Simulation summary

When a beryllium atom occupying a gallium lattice site next to a beryllium atom occupying a gallium lattice site in monoclinic Ga2O3 is calculated with r2SCAN, the binding energy Eb (energy cost of separating the pair) for Be(Ga)[0] + Be(Ga)[0] ⇌ (Be(Ga)–Be(Ga))[0] is 0.19 eV, the binding energy Eb (energy cost of separating the pair) for Be(Ga)[1-] + Be(Ga)[0] ⇌ (Be(Ga)–Be(Ga))[1-] is 0.10 eV and the binding energy Eb (energy cost of separating the pair) for Be(Ga)[1-] + Be(Ga)[1-] ⇌ (Be(Ga)–Be(Ga))[2-] is -0.31 eV.
When nitrogen at an interstitial site next to a niobium atom occupying a hafnium lattice site in m-HfO2 is calculated with r2SCAN (remark: Nb_Hf–N_i can rearrange into a lower defect; N_i(-3) can rearrange into a lower defect; the host may rearrange around N_i(-3); N_i can rearrange into a lower defect), the binding energy Eb (energy cost of separating the pair) for Nb(Hf)[1-] + N(i)[3-] ⇌ (Nb(Hf)–N(i))[4-] is -0.15 eV.
We ran HSE06 on a lattice vacancy next to a lattice vacancy in Si (remark: the host may rearrange around v_Si(-2)) and found that its binding energy Eb (energy cost of separating the pair) for n-type limit, EF = Ec is 1.68 eV.
When a zirconium atom occupying an aluminum lattice site next to a carbon atom occupying an aluminum lattice site in alpha-Al2O3 in R-3c is calculated with HSE06 (remark: C_Al–Zr_Al(0) has rearranged away from the named sites), the binding energy Eb (energy cost of separating the pair) for C(Al)[1-] + Zr(Al)[1+] ⇌ (C(Al)–Zr(Al))[0] is 2.03 eV.
We ran HSE06 on hydrogen at an interstitial site next to arsenic on the boron site in cubic BAs and found that its binding energy Eb (energy cost of separating the pair) for p-type limit, EF = Ev is 0.27 eV, its binding energy Eb (energy cost of separating the pair) for EF = Ev + Eg/2 is 1.73 eV, its binding energy Eb (energy cost of separating the pair) for n-type limit, EF = Ec is 0.74 eV and its binding energy Eb (energy cost of separating the pair) for neutral pair from neutral constituents is 1.45 eV.
We ran PBE0 on a zirconium monovacancy next to a fluorine atom occupying an oxygen lattice site in m-ZrO2 (remark: the host may rearrange around F_O–v_Zr(+1); F_O–v_Zr can rearrange into a lower defect; the host may rearrange around v_Zr(0); v_Zr can rearrange into a lower defect) and found that its binding energy Eb (energy cost of separating the pair) for F(O)[1+] + V(Zr)[0] ⇌ (F(O)–V(Zr))[1+] is 0.40 eV.
When Ga on In's site next to a vacancy of In in bixbyite In2O3 in Ia-3 is calculated with r2SCAN (remark: Ga_In–v_In(+2) can rearrange into a lower defect; the host may rearrange around Ga_In–v_In(+2); v_In(+2) can rearrange into a lower defect; the host may rearrange around v_In(+2)), the binding energy Eb (energy cost of separating the pair) for Ga(In)[0] + V(In)[2+] ⇌ (Ga(In)–V(In))[2+] is 0.08 eV.
When a tin atom occupying an indium lattice site next to a magnesium atom occupying a zinc lattice site in Ga1 In1 O4 Zn1 in P2/m (atomically ordered alloy) is calculated with PBE0, the binding energy Eb (energy cost of separating the pair) for Mg(Zn)[0] + Sn(In)[1+] ⇌ (Mg(Zn)–Sn(In))[1+] is 0.01 eV.